Sn₂Ir [Fm3̄m], substitutional W impurity at the Sn site, substitution level 1/16 by DFT-r2SCAN (remark: doubtful) → substitution energy 0.47 eV
gallium impurity on the Si site at the C49 TiSi₂(021)/Si(110) interface, 1.19×10¹⁴ cm⁻² by DFT-r2SCAN (remark: an idealized interface; this method failed its lab check) → electron barrier 0.52 eV, hole barrier 0.26 eV
AlCaSiH [P3m1] by DFT-r2SCAN (remark: signs depend on the cell's orientation) → ions' part of the Pockels coefficient (r33) 0.73 pm/V, ions' part of the Pockels coefficient (r51) 0.80 pm/V, ions' part of the Pockels coefficient (r22) 0.75 pm/V, ions' part of the Pockels coefficient (r13) 1.03 pm/V
Ce₃Rb₂O₆ [C2/m] by self-consistent phonons (a learned potential corrected by r2SCAN, on DFT's structure as the potential relaxed it when warm) → vibrational free energy at 300 K by SCPH in a potential corrected to r2SCAN -6.8 meV per atom, volume at 300 K by SCPH in a potential corrected to r2SCAN 20.75 Å³ per atom, anharmonicity σ at 300 K by SCPH in a potential corrected to r2SCAN 0.245
Nb3W(PO4)6 [R3] by r2SCAN+U → formation energy -2.63 eV per atom
C13H9BrN4 [Cc] by r2SCAN+rVV10 → electrons per atom (filled shells, Br 4p) 5.0, band centre from the valence band top (filled shells, Br 4p) -2.45 eV
GaBa [Pnma] by DFT-r2SCAN → interband ε2 (0.5 eV) 10, interband ε2 (0.75 eV) 15, interband ε2 (1 eV) 16, interband ε2 (1.25 eV) 24, interband ε2 (1.5 eV) 18, interband ε2 (2 eV) 19
TiPd2 [I4/mmm] by DFT-r2SCAN → states at the Fermi level per eV per atom of its element (Ti 3d) 0.97, states at the Fermi level per eV per atom of its element (Pd 4d) 0.19
Pd₁₂Zr₃Mg [P4/mmm] by DFT-r2SCAN → computed band gap 0.00 eV
Pd₂AcBaP₂ [P3̄m1] by DFT-r2SCAN → plasma frequency 3.51 eV, rms Fermi velocity 6.86 ×10⁵ m/s, resistivity times mean free path 28.1 ×10⁻¹⁶ Ω m², lowest plasma frequency 0.61 eV, highest plasma frequency 4.27 eV, resistivity times mean free path along best axis 18.9 ×10⁻¹⁶ Ω m²
InGaK₂O₄ [P2/m] by DFT (LDA) → electron effective mass 0.30 electron masses
AgHfZrPd [P4mm] by DFT-r2SCAN → density of states within about 0.4 eV of the Fermi level 0.478 states/eV per atom